When ScRe5 in C2/m is calculated with r2SCAN, the volumetric mass density is 17.65 g cm⁻³, the mean nearest-neighbour distance is 2.670 Å, the a-axis length is 9.915 Å, the b is 3.093 Å, the length of lattice vector c is 6.333 Å and the cell angle beta (conventional cell) is 109.0 deg.
We ran r²SCAN+U on Ni2MoO6 in P321 and found that its average volume per atom is 9.9 Å³/atom.
When Mg8Zn2Sn in C2/m is calculated with r2SCAN, the Im ε_inter at ħω = 3 eV is 7.7 and the Im ε_inter at ħω = 5 eV is 1.4.
We ran r2SCAN on Ag5(PO4)Te in P4/nmm and found that its calculated VBM–CBM gap is 0.73 eV.
When CdZrGeO5 in C2/c is calculated with HSE06, the minimum optical phonon frequency ω_min at the Γ point (imaginary modes negative) is -38.41 1/cm.
When Zr3Ti2Fe2Pd4Sn5 in P4_2/nmc (double counting: fixed, bands: r2scan, kelvin: 600) is calculated with r²SCAN+DMFT at 600 K with a fixed double counting, the DMFT magnetic-ion character of the band-edge states (lesser of the two edge values, 0 if there is no gap or a broad band defines it) is 0.00 %.
When antisite sulfur on the zinc sublattice (S_{Zn}) in MgZnS2 in P-4m2 is calculated with r²SCAN with HSE06 band edges, the emission FWHM at 300 K for hole capture in charge state -1 is 0.57 eV.
When BiInO4 in P2/c is calculated with r2SCAN, the E above hull is 28 meV per atom, the cohesive energy per atom is 3.97 eV per atom, the volumetric mass density is 8.22 g cm⁻³ and the formation energy per atom including spin-orbit coupling is -1.220 eV per atom.
When W2TiMoTe8 in Pmm2 is calculated with HSE06 (remark: doubtful: it includes the strain energy of another functional's geometry), the formation energy per atom is -0.29 eV per atom.
We ran HSE06 on FeH2P3O10 in P2_1/c and found that its calculated minimum direct band gap is 4.41 eV.
When KLYF in P2_1/c is calculated with r2SCAN, the m_e* (DOS) is 0.66 m_e, the conduction-band effective DOS at 300 K is 1.3e+19 per cm³, the energy distance from the lowest conduction band to the next is 0.61 eV, the hole eff. mass is 7.4 m_e, the hole density-of-states effective mass is 20 m_e and the valence band effective density of states N_v at 300 K is 2.2e+21 per cm³.
When Gd5Si3 in P6_3/mcm is calculated with PBE0, the formation energy per atom is -0.73 eV per atom.
When CsK4Cl5 in Immm is calculated with r²SCAN+rVV10, the electron m* (∥ a) is 0.43 m_e, the m_e*[010] is 0.45 m_e and the c-axis electron effective mass is 0.47 m_e.
When Ca2CrO4 in Pna2_1 is calculated with r²SCAN+U, the E above hull is 42 meV per atom and the volumetric mass density is 3.63 g cm⁻³.
We ran r²SCAN+rVV10 on Er(OH)2Cl in P2_1/m (calculated at 300 K) and found that its lattice thermal conductivity is 5.4 W/mK, its isotopically pure lattice thermal conductivity is 5.4 W/mK, its polycrystalline lattice thermal conductivity (100 nm grain size) is 3.8 W/mK, its lattice thermal diffusivity is 2.2 mm²/s and its volumetric heat capacity at constant volume is 2.41 MJ/(m³ K).
We ran r²SCAN with HSE06 band edges on an yttrium atom occupying a barium lattice site (Y_{Ba}) in barium tungstate in P2_1/c (on the 4e position, fractional coordinates 0.5, 0.56, 0.85) (remark: further charges may be stable) and found that its number of unpaired electrons in the +1 charge state is 0.00 and its number of unpaired electrons in the 0 charge state is 1.
When a gallium atom occupying a silicon lattice site (Ga_{Si}) (site 2 of 3) in Sn3Si5Ge8 in I-4 (site fraction 1/10) is calculated with HSE06 (remark: doubtful: it includes the strain energy of another functional's geometry), the substitution energy E_sub is 0.26 eV.
When a film of amorphous Hf0.8Al0.2O1.16N0.5 on 4H-SiC is calculated with r²SCAN with hybrid band edges (remark: a learned potential made the glass), the valence-edge offset (barrier for holes) is 1.12 eV.
We ran PET-MAD-S 1.6 (machine-learned potential) on LaTlInAsSe4 in P2/m and found that its minimum optical phonon frequency ω_min at the Γ point (imaginary modes negative) is -122.0 1/cm.
When Zr2BSe in R-3m is calculated with r2SCAN, the real dielectric function ε_1(633 nm) is 8.2 and the ε_2 at 633 nm is 11.
When PrRh3C in Pm-3m is calculated with r2SCAN (remark: metallic, and in good metals electrons carry most of the heat), the κ_e (Wiedemann–Franz, 300 K) is 30 W/mK, the Pugh's ductility index (B/G) is 2.93, the longitudinal wave velocity is 5.33 km s⁻¹, the transverse speed of sound is 2.58 km s⁻¹, the mean sound velocity v_m is 2.90 km s⁻¹, the Debye temperature θ_D is 350 K and the minimum lattice contribution to the thermal conductivity is 0.96 W/mK.
We ran optPBE-vdW on PdAlSb in F-43m (using the NiAlSb cell parameters) and found that its minimum optical phonon frequency ω_min at the Γ point (imaginary modes negative) is 205.4 1/cm.
When Pu(HSO4)2(SO4) in P-1 is calculated with r²SCAN+U, the net magnetization is 0.22 μB per atom.
When the Bi2SiO5 (110)/ZrGeTe4 (010) heterojunction is calculated with r²SCAN+rVV10 with HSE06 band edges, the valence-band offset (Bi2SiO5 minus ZrGeTe4) is -1.67 eV and the conduction-band offset (Bi2SiO5 minus ZrGeTe4) is 1.43 eV.